Calculated properties

| crystal | symmetry | theory | remark | result |
|---|---|---|---|---|
| ordered Mg$_{0.25}$Hg$_{0.25}$Zn$_{0.5}$Te$_{0.5}$Se$_{0.5}$ | P1, No. 1 | DFT-LDA | - | unit-cell volume 216.7 Å³; number of atoms in the cell 8 |
| MnP-type PtGe | Pnma, No. 62 | DFT-LDA | - | unit-cell volume 126.5 Å³; number of formula units Z 4; volume per atom 15.81 Å³ |
| LaRhSiP | P4/nmm, No. 129 | TM | - | unit-cell volume 156.2 Å³; number of formula units Z 2; volume per atom 19.52 Å³ |
| zirconium ruthenium nickel silicide (Zr$_{2}$RuNiSi$_{2}$) | R$\bar{3}$m, No. 166 | DFT-LDA | - | unit-cell volume (hexagonal axes, Z = 3) 303.7 Å³; volume per atom 16.87 Å³ |
| Mg$_{4}$S$_{2}$SeTe | P4/mmm, No. 123 | DFT (PBEsol) | - | unit-cell volume 162.9 Å³; number of formula units Z 1 |
| TaNb | Cmmm | WC | - | unit-cell volume 70.87 Å³; number of formula units Z 2 |
| ordered Mg$_{0.8}$Zn$_{0.2}$O | I4/m, No. 87 | hybrid DFT (HSE06) | - | unit-cell volume (20 atoms) 187.4 Å³ |
| ordered Mg$_{0.75}$Zn$_{0.25}$Se$_{0.5}$Te$_{0.5}$ | R3m, No. 160 | PET-OMat-S (machine-learned potential) | - | unit-cell volume (hexagonal axes, 24 atoms) 706.8 Å³ |
| yttrium scandium arsenide (YScAs$_{2}$) | R$\bar{3}$m, No. 166 | DFT (PBEsol) | - | unit-cell volume (hexagonal axes) 261.1 Å³; number of formula units Z 3 |
| Hf$_{3}$ZrBN$_{3}$ | Pm$\bar{3}$m, No. 221 | DFT (r2SCAN) | - | unit-cell volume 97.84 Å³; number of atoms in the cell 8; volume per atom 12.23 Å³ |
| mercury hydride (HgH$_{2}$) | P4$_{2}$/mnm, No. 136 | DFT (PBE) | doubtful: it relaxed to a cell whose proportions differ from the given one's by over 8% | unit-cell volume (6 atoms) 111.5 Å³; volume per atom 18.58 Å³ |
| CsBrF$_{2}$ | P6$_{3}$/mmc, No. 194 | PET-MAD-S 1.6 (machine-learned potential) | - | unit-cell volume (Z = 2) 247.1 Å³; volume per atom 30.89 Å³ |
| Cs$_{2}$Mg$_{2}$Au$_{2}$Se$_{3}$S | Cm, No. 8 | DFT (r2SCAN) | - | unit-cell volume 591.0 Å³; number of formula units Z 2; volume per atom 29.55 Å³ |
| intermetallic Ni$_{3}$Cd$_{2}$Sn$_{2}$ | C2/m, No. 12 | PET-OMat-S (machine-learned potential) | - | unit-cell volume (Z = 2) 255.6 Å³ |
| CaCdZn2Se4 | Pmm2 | DFT (PBEsol) | - | unit-cell volume 211.2 Å³; number of formula units Z 1 |
| CsRb$_{2}$SbF$_{6}$ | R3, No. 146 | DFT (r2SCAN) | - | unit-cell volume (hexagonal axes) 646.5 Å³; number of atoms in the cell 30; volume per atom 21.55 Å³ |
| magnesium lanthanum germanide (Mg$_{3}$La$_{4}$Ge) | P4/mmm, No. 123 | DFT (PBEsol) | - | unit-cell volume 229.3 Å³; number of formula units Z 1 |
| ordered Mg$_{1.5}$Zn$_{0.5}$IrSi | P3m1, No. 156 | hybrid DFT (HSE06) | - | unit-cell volume (8 atoms) 128.0 Å³; volume per atom 15.99 Å³ |
| W2CoNi4 | C2/m | DFT (r2SCAN) | - | unit-cell volume (Z = 2) 166.2 Å³ |
| Co | Cmcm, No. 63 | EAM (force field) | - | unit-cell volume 47.97 Å³; number of atoms in the cell 4 |
| intermetallic PtCuAl$_{2}$ | Cm, No. 8 | DFT (PBEsol) | - | unit-cell volume (Z = 2) 111.0 Å³ |
| InHBrI | R3m, No. 160 | rVV10 | - | unit-cell volume (hexagonal axes) 293.5 Å³; number of atoms in the cell 12 |
| lithium fluoride (LiF) | Amm2, No. 38 | DFT (r2SCAN) | - | unit-cell volume (160 atoms) 1533 Å³ |
| Sn$_{3}$S$_{5}$Se | P31m, No. 157 | PET-OMAD-S+D3(BJ) (machine-learned potential) | - | unit-cell volume 193.5 Å³; number of atoms in the cell 9 |